First-principles data

a-Al0.47Y0.41Si0.12O1.56
functional: a learned potential
mass density (ρ): 3.906 g/cm^3
atomic density: 77.737 atoms/nm³
coordination number averaged over all cations: 5.218

CaFe2O4 (space group Cmcm)
functional: r2SCAN+U
energy above hull (E_hull): 21 meV/atom
calculated density: 4.78 g/cm^3
experiment: CaFe2O4 (Pnma): density = 4.68 g/cm³

tetragonal In3Rh2Ru (space group P4/mmm)
functional: GGA-PBEsol
formation enthalpy: -0.30 eV/atom

tetragonal La5AsS4 (space group I4/mmm)
functional: r2SCAN+rVV10
arsenic 4p band centre (filled states only, Fermi level at zero): -2.62 eV
S 3p orbital occupancy per atom: 4.5
sulfur 3p band centre (filled states only, Fermi level at zero): -4.59 eV

orthorhombic HgPb2BaF8 (space group Pmmm)
functional: r²SCAN
energy above hull (E_hull): 12 meV/atom
cohesive energy of the solid: 3.98 eV/atom
calculated density: 7.33 g/cm^3
spin-orbit-corrected formation energy per atom: -2.650 eV/atom

TaGe2 (space group Fddd)
functional: optB88-vdW
mean density of states in a window of roughly ±0.2 eV centred on EF: 0.378 states/eV per atom

monoclinic BiAgKCl5 (space group C2/c)
functional: r2SCAN+rVV10
nearest-neighbour Ag–Cl distance: 2.56 Å
nearest-neighbour Bi–Cl distance: 2.69 Å
nearest-neighbour K–Cl distance: 3.05 Å

orthorhombic ReCs3O5 (space group Cmcm)
functional: HSE
calculated minimum vertical gap between the valence and conduction bands: 4.12 eV
calculated fundamental gap including spin–orbit effects: 4.07 eV
calculated smallest same-k valence-to-conduction gap with SOC: 4.07 eV

cubic Fe6MnV (space group Pm-3)
functional: r²SCAN
μ_0M_s: 1.34 T
P(EF): -45 %

tetragonal Pt4S (space group P-42_1c)
functional: r²SCAN
mean atomic volume: 15.3 A^3/atom

tetragonal Pt9VSc2 (space group P4/mmm)
functional: r2SCAN+SOC
local orbital moment on V for spin quantisation along the c axis: 0.049 μB
orbital magnetic moment of vanadium with spins along the a axis: 0.027 μB

orthorhombic Cu2Ag2CaSrSi4 (space group C222)
functional: BEEF-vdW
mean density of states in a window of roughly ±0.4 eV centred on EF: 0.325 states/eV per atom
mixing energy relative to SrAgCuSi2 and CaAgCuSi2 in the I-4m2 structure: 3.702 meV/atom

monoclinic PtCoSe4 (space group P2/m)
functional: HSE
mean density of states in a window of roughly ±0.4 eV centred on EF: 0.251 states/eV per atom

orthorhombic ZnRu2Y2 (space group Immm)
functional: r²SCAN
remark: metallic, and in good metals electrons carry most of the heat
ratio of bulk to shear moduli (K/G): 2.98
longitudinal elastic wave velocity (vl): 4.61 km/s
transverse elastic wave velocity vt: 2.22 km/s
mean sound velocity vm: 2.50 km/s
Debye temperature: 274 K
κL,min: 0.69 W/(m K)

9R-barium metasilicate
functional: r2SCAN+D4
lowest zone-centre optic mode frequency (negative when imaginary): 112.8 1/cm
average ε∞: 3.668
static refractive index n(0) averaged over directions: 1.915
ne − no: -0.020
experiment: BaSiO3 (P212121): refractive index = 1.67

tetragonal zircon bismuth vanadate (space group I4_1/amd), interstitial H (H_i), growth conditions most conducive to defect formation
functional: r2SCAN with HSE06 band edges
remark: further charges may be stable
formation energy with the Fermi level at midgap: 0.16 eV